TiAlSi (Cmcm, No. 63) by r2SCAN meta-GGA → average volume per atom 14.8 A^3/atom
Sr2ZrTeO6 (C2/m, No. 12) by HSE06 hybrid DFT → calculated band gap 2.71 eV
Ag2BaO2 (I41/amd) by DFT (PBE) → formation energy per atom -1.14 eV atom⁻¹
AgPtO3 (Cc, No. 9) by r2SCAN meta-GGA → calculated band gap 0.00 eV
γ-titanium aluminide by DFT-LDA → dimensionless spin-fluctuation-mediated repulsion μₛ 0.44
CsMoCl3 (Cmcm, No. 63) by r2SCAN+U+rVV10 → total magnetic moment per atom 0.00 μ_B/atom
Mn2F3 (P-3m1, No. 164) by r2SCAN+U → mass per unit volume 4.13 g/cm³, E_compound − E_competing phases 158 meV/atom
Li2ThCl6 (P-31m, No. 162), gap: HSE06, wavelength: 589, thickness: 500 by an independent-particle absorption spectrum (r2SCAN+rVV10, shifted to HSE06's gap) → Abbe no. 42.5